{"compound": "Al2 Ge1 Te1", "space_group": "I-42d, no. 122", "system": "Mn atom occupying an Al lattice site (Mn_Al)", "method": "r2SCAN, against HSE06's band edges", "acceptor energy level EA measured from the top of the valence band [eV]": 0.71, "depth of the deepest CTL from the closest band edge [eV]": 0.71}
{"compound": "ilmenite-type TiSnO3", "system": "N atom occupying an O lattice site (N_O)", "method": "a hydrogen-like model (on r2SCAN+rVV10's band mass)", "remark": "a hydrogen-like estimate", "acceptor energy level EA measured from the top of the valence band [eV]": 0.01, "depth of the deepest CTL from the closest band edge [eV]": 0.01}
{"compound": "Ag2 Cd1 S2 Se2 Si1", "space_group": "C2, no. 5", "system": "Na atom occupying a Cd lattice site (Na_Cd)", "method": "a hydrogen-like model (on r2SCAN's band mass)", "remark": "a hydrogen-like estimate", "acceptor energy level EA measured from the top of the valence band [eV]": 0.15, "depth of the deepest CTL from the closest band edge [eV]": 0.15}
{"compound": "Br3 Ir1 P1 S4 Sb1", "space_group": "P-1, no. 2", "system": "Mg atom occupying an Ir lattice site (Mg_Ir)", "method": "r2SCAN+rVV10, against HSE06's band edges", "acceptor energy level EA measured from the top of the valence band [eV]": 0.69, "depth of the deepest CTL from the closest band edge [eV]": 0.69, "defect emission peak energy [eV]": 1.61, "classical barrier for nonradiative carrier capture [eV]": 2.35}
{"compound": "O8 Pb2 Ti3", "space_group": "C2/m, no. 12", "system": "Co atom occupying a Ti lattice site (Co_Ti)", "method": "r2SCAN+rVV10, against HSE06's band edges", "acceptor energy level EA measured from the top of the valence band [eV]": 0.77, "depth of the deepest CTL from the closest band edge [eV]": 1.04}
{"compound": "Mg4CdSe5", "space_group": "P3m1", "system": "Ag on Mg's site", "method": "r2SCAN+rVV10, against HSE06's band edges", "acceptor energy level EA measured from the top of the valence band [eV]": 0.80, "depth of the deepest CTL from the closest band edge [eV]": 0.80}
{"compound": "Cd3 Mg1 Te4", "space_group": "Amm2, no. 38", "system": "Li atom occupying a Mg lattice site (Li_Mg)", "method": "a hydrogen-like model (on r2SCAN+rVV10's band mass)", "remark": "a hydrogen-like estimate", "acceptor energy level EA measured from the top of the valence band [eV]": 0.07, "depth of the deepest CTL from the closest band edge [eV]": 0.07}
{"compound": "As4 Cd1 Mg1 Sn2", "space_group": "I-4, no. 82", "system": "Ga atom occupying a Sn lattice site (Ga_Sn)", "method": "a hydrogen-like model (on r2SCAN+rVV10's band mass)", "remark": "a hydrogen-like estimate", "acceptor energy level EA measured from the top of the valence band [eV]": 0.02, "depth of the deepest CTL from the closest band edge [eV]": 0.02}
{"compound": "As1 P1 Sn1 Zn1", "space_group": "I212121, no. 24", "system": "interstitial N atom (N_i)", "method": "a hydrogen-like model (on r2SCAN's band mass)", "remark": "a hydrogen-like estimate", "acceptor energy level EA measured from the top of the valence band [eV]": 0.02, "depth of the deepest CTL from the closest band edge [eV]": 0.02}
{"compound": "B1 N1", "space_group": "P3m1, no. 156", "system": "C atom occupying a N lattice site (C_N)", "method": "r2SCAN+rVV10, against HSE06's band edges", "acceptor energy level EA measured from the top of the valence band [eV]": 1.28, "depth of the deepest C level [eV]": 1.28}
{"compound": "BaGa2Sb2", "space_group": "Pnma", "system": "interstitial N", "method": "r2SCAN+rVV10, against HSE06's band edges", "acceptor energy level EA measured from the top of the valence band [eV]": 0.06, "depth of the deepest CTL from the closest band edge [eV]": 0.06}